Calculated properties

1. K2BaO4 [I-42d]: PET-MAD, harmonic (on a structure that the potential relaxed and DFT didn't) lowest optical phonon at Γ (negative if imaginary) by a learned potential 44 cm⁻¹, highest phonon at Γ without the LO shift by a learned potential 889 cm⁻¹, lowest phonon among the waves that double the cell (negative if imaginary) by a learned potential -51 cm⁻¹, most imaginary phonon (negative, or 0 if there is none) by a learned potential -51 cm⁻¹, top of the phonon spectrum by a learned potential 889 cm⁻¹
2. CsYCN2F2 [Pnma]: a learned potential, harmonic, on a structure that the potential relaxed and DFT didn't lowest optical phonon at Γ (negative if imaginary) by a learned potential 19 cm⁻¹, highest phonon at Γ without the LO shift by a learned potential 2200 cm⁻¹, lowest phonon among the waves that double the cell (negative if imaginary) by a learned potential 4 cm⁻¹, most imaginary phonon (negative, or 0 if there is none) by a learned potential 0 cm⁻¹, top of the phonon spectrum by a learned potential 2202 cm⁻¹, mean phonon frequency by a learned potential 376 cm⁻¹
3. BeZnSn2Sb4 [I-4]: PET-OMAD, harmonic (on a structure that the potential relaxed and DFT didn't) lowest optical phonon at Γ (negative if imaginary) by a learned potential 49 cm⁻¹, highest phonon at Γ without the LO shift by a learned potential 470 cm⁻¹, lowest phonon among the waves that double the cell (negative if imaginary) by a learned potential 34 cm⁻¹, most imaginary phonon (negative, or 0 if there is none) by a learned potential 0 cm⁻¹, top of the phonon spectrum by a learned potential 473 cm⁻¹, mean phonon frequency by a learned potential 159 cm⁻¹
4. BiTeO3F [P21]: a learned potential, harmonic, on a structure that the potential relaxed and DFT didn't lowest optical phonon at Γ (negative if imaginary) by a learned potential 62 cm⁻¹, highest phonon at Γ without the LO shift by a learned potential 778 cm⁻¹, lowest phonon among the waves that double the cell (negative if imaginary) by a learned potential 27 cm⁻¹, top of the phonon spectrum by a learned potential 831 cm⁻¹, mean phonon frequency by a learned potential 293 cm⁻¹, ratio of the lowest phonon gap's upper edge to its lower (1 if there is no gap) by a learned potential 1.04
5. Pb3ScF9 [R-3]: a learned potential, harmonic, on a structure that the potential relaxed and DFT didn't lowest optical phonon at Γ (negative if imaginary) by a learned potential 33 cm⁻¹, highest phonon at Γ without the LO shift by a learned potential 529 cm⁻¹, lowest phonon among the waves that double the cell (negative if imaginary) by a learned potential 17 cm⁻¹, most imaginary phonon (negative, or 0 if there is none) by a learned potential 0 cm⁻¹, top of the phonon spectrum by a learned potential 567 cm⁻¹, mean phonon frequency by a learned potential 206 cm⁻¹
6. GdWH3 [Pm-3m], element: H: a learned potential, harmonic, on a structure that the potential relaxed and DFT didn't lowest optical phonon at Γ (negative if imaginary) by a learned potential -358 cm⁻¹, highest phonon at Γ without the LO shift by a learned potential 1936 cm⁻¹, lowest phonon among the waves that double the cell (negative if imaginary) by a learned potential -458 cm⁻¹, most imaginary phonon (negative, or 0 if there is none) by a learned potential -458 cm⁻¹, top of the phonon spectrum by a learned potential 2149 cm⁻¹
7. Na3PO4 [P213]: a learned potential, harmonic, on a structure that the potential relaxed and DFT didn't lowest optical phonon at Γ (negative if imaginary) by a learned potential -91 cm⁻¹, highest phonon at Γ without the LO shift by a learned potential 1132 cm⁻¹, lowest phonon among the waves that double the cell (negative if imaginary) by a learned potential -95 cm⁻¹, most imaginary phonon (negative, or 0 if there is none) by a learned potential -97 cm⁻¹, top of the phonon spectrum by a learned potential 1158 cm⁻¹
8. MnNiGeSb [P3m1]: PET-OMat, harmonic (on a structure that the potential relaxed and DFT didn't) lowest optical phonon at Γ (negative if imaginary) by a learned potential 140 cm⁻¹, highest phonon at Γ without the LO shift by a learned potential 261 cm⁻¹, lowest phonon among the waves that double the cell (negative if imaginary) by a learned potential 63 cm⁻¹, most imaginary phonon (negative, or 0 if there is none) by a learned potential 0 cm⁻¹, top of the phonon spectrum by a learned potential 270 cm⁻¹, mean phonon frequency by a learned potential 158 cm⁻¹